{"compound": "SrCu2GeS4", "space_group": "#31", "method": "r2SCAN", "mean Bader charge (Sr) [e]": 1.57, "mean Bader charge (Cu) [e]": 0.51, "mean Bader charge (Ge) [e]": 1.39, "mean Bader charge (S) [e]": -1.00}